First-principles data

When trigonal RbCdIrCl6 (P312, #149) is calculated with r2SCAN+rVV10, the electron density of states mass is 10 m_e, the effective density of conduction states at 300 K is 7.9e+20 per cm³, the distance to the next conduction band is 0.05 eV, the hole mass is 6.9 m_e, the hole density of states mass is 12 m_e and the effective density of valence states at 300 K is 1.1e+21 per cm³.
When SrCoOsO6 (P312) is calculated with r2SCAN+U, the electron density of states mass is 9.4 m_e, the effective density of conduction states at 300 K is 7.2e+20 per cm³, the distance to the next conduction band of its spin is 0.01 eV, the hole mass is 14 m_e, the hole density of states mass is 11 m_e and the effective density of valence states at 300 K is 8.6e+20 per cm³.
When monoclinic Ag4BeF6 (Cc, #9) is calculated with r2SCAN, the electron density of states mass is 0.64 m_e, the effective density of conduction states at 300 K is 1.3e+19 per cm³, the distance to the next conduction band is 1.34 eV, the hole mass is 7.0 m_e, the hole density of states mass is 11 m_e and the effective density of valence states at 300 K is 9.2e+20 per cm³.
When orthorhombic CsLu2F8 (Cmmm, #65) is calculated with r2SCAN, the electron density of states mass is 14 m_e, the effective density of conduction states at 300 K is 1.4e+21 per cm³, the hole mass is 8.9 m_e, the hole density of states mass is 9.3 m_e, the effective density of valence states at 300 K is 7.2e+20 per cm³ and the distance to the next valence band of its spin is 0.00 eV.